We ran r²SCAN+rVV10 with HSE06 band edges on AlAs(110) [F-43m] on an InVO4(112) [Cmcm] substrate and found that its valence band offset ΔE_v (positive if lower in InVO4) is 3.21 eV and its conduction band offset ΔE_c (positive if lower in InVO4) is 0.541 eV.
We ran r²SCAN+rVV10 with HSE06 band edges on LiO(10-12) [P6_3/mmc] on a Mg3NF3(100) [Pm-3m] substrate and found that its valence band offset ΔE_v (positive if lower in Mg3NF3) is -0.39 eV and its conduction band offset ΔE_c (positive if lower in Mg3NF3) is -1.51 eV.
When NaBr(110) [Fm-3m] on an Y3Al5O12(100) [Ia-3d] substrate, fit 3 is calculated with r²SCAN+rVV10 with HSE06 band edges, the valence band offset ΔE_v (positive if lower in Y3Al5O12) is 0.904 eV and the conduction band offset ΔE_c (positive if lower in Y3Al5O12) is -0.00538 eV.
When AlGaN2(100) [Pmc2_1] [wurtzite (11-20)] on a CaMg2As2(0001) [P-3m1] substrate is calculated with r²SCAN+rVV10 with HSE06 band edges, the valence band offset ΔE_v (positive if lower in CaMg2As2) is -1.82 eV and the conduction band offset ΔE_c (positive if lower in CaMg2As2) is 0.72 eV.
When Sr2Si(100) [Pnma] on a Ta2O5(111) [C2/c] substrate is calculated with r²SCAN+rVV10 with HSE06 band edges, the valence band offset ΔE_v (positive if lower in Ta2O5) is 4.00 eV and the conduction band offset ΔE_c (positive if lower in Ta2O5) is 0.11 eV.
When ZnSiN2(010) [Pna2_1] on a GaP(110) [F-43m] substrate is calculated with r²SCAN+rVV10 with HSE06 band edges, the valence band offset ΔE_v (positive if lower in GaP) is -1.59 eV and the conduction band offset ΔE_c (positive if lower in GaP) is 1.07 eV.
We ran r²SCAN+rVV10 with HSE06 band edges on BaF2(110) [Fm-3m] on a PtO2(010) [Pnnm] substrate and found that its valence band offset ΔE_v (positive if lower in PtO2) is -0.276 eV and its conduction band offset ΔE_c (positive if lower in PtO2) is 6.45 eV.
When Bi2O2S(011) [Pnnm] on a KLaS2(0001) [R-3m] substrate, fit 2 is calculated with r²SCAN+rVV10 with HSE06 band edges, the valence band offset ΔE_v (positive if lower in KLaS2) is 0.0166 eV and the conduction band offset ΔE_c (positive if lower in KLaS2) is -2.09 eV.
When Mg3Sb2(0001) [P-3m1] on a HfSe2(0001) [P-3m1] substrate is calculated with r²SCAN+rVV10 with HSE06 band edges, the valence band offset ΔE_v (positive if lower in HfSe2) is 1.01 eV and the conduction band offset ΔE_c (positive if lower in HfSe2) is 0.53 eV.
When SrCaSi(100) [Pnma] on a ZnF2(100) [P4_2/mnm] substrate is calculated with r²SCAN+rVV10 with HSE06 band edges, the valence band offset ΔE_v (positive if lower in ZnF2) is 5.73 eV and the conduction band offset ΔE_c (positive if lower in ZnF2) is 0.42 eV.
We ran r²SCAN+rVV10 with HSE06 band edges on InP(100) [F-43m] on a NaBr(100) [Fm-3m] substrate and found that its valence band offset ΔE_v (positive if lower in NaBr) is 2.77 eV and its conduction band offset ΔE_c (positive if lower in NaBr) is -1.19 eV.
We ran r²SCAN+rVV10 with HSE06 band edges on Sr4As2O(001) [I4/mmm] on a RuSi(100) [P2_13] substrate and found that its valence band offset ΔE_v (positive if lower in RuSi) is -0.25 eV and its conduction band offset ΔE_c (positive if lower in RuSi) is 0.80 eV.
When As2S3(010) [P2_1/c] on a MgTe2(110) [Pa-3] substrate is calculated with r²SCAN+rVV10 with HSE06 band edges, the valence band offset ΔE_v (positive if lower in MgTe2) is -0.85 eV and the conduction band offset ΔE_c (positive if lower in MgTe2) is 0.11 eV.
We ran r²SCAN+rVV10 with HSE06 band edges on Bi2Se3(0001) [R-3m] on a MoS2(0001) [R3m] substrate and found that its valence band offset ΔE_v (positive if lower in MoS2) is -0.15 eV.
We ran r²SCAN+rVV10 with HSE06 band edges on Sr2NBr(0001) [R-3m] on a BiPO4(0001) [P3_121] substrate and found that its valence band offset ΔE_v (positive if lower in BiPO4) is 3.19 eV.
We ran r²SCAN+rVV10 with HSE06 band edges on GeO2(01-11) [P3_121] on a GaPO4(10-12) [P3_121] substrate, fit 3 and found that its valence band offset ΔE_v (positive if lower in GaPO4) is -0.135 eV and its conduction band offset ΔE_c (positive if lower in GaPO4) is -1.42 eV.